Simulation summary

compound  symmetry  system  theory  result  measured
Ga₄NP₂Sb  P3m1, trigonal  +2% uniaxial strain along [1-100]  TM  electronic DOS in a window of about ±0.2 eV centered on the Fermi energy 0.108 states/eV per atom  -
indium sulfide (InS)  Pnnm, orthorhombic  O_S, in the growth that favours it most  r2SCAN with HSE06 band edges  energy of formation for net charge +2 with the electron chemical potential at the VBM 1.15 eV; energy of formation for net charge 0 with the electron chemical potential at the VBM 0.49 eV; energy of formation for net charge -2 with the electron chemical potential at the VBM 5.31 eV  -
orthorhombic Cu₂GeSe₃  -  at 300 K  r2SCAN  a-axis phonon thermal conductivity κ_ph 5.7 W m⁻¹ K⁻¹; κ_L along b 5.8 W m⁻¹ K⁻¹; phonon thermal conductivity parallel to c 5.3 W m⁻¹ K⁻¹  thermal conductivity 2.4 W/(m K) (polycrystal, 298 K)
niobium ruthenium copper boride (Nb₂Ru₅CuB₂)  P4/mbm, tetragonal  -  r2SCAN  imaginary part of the dielectric constant due to interband transitions at 3 eV 25; imaginary part of the dielectric constant due to interband transitions at 5 eV 12  -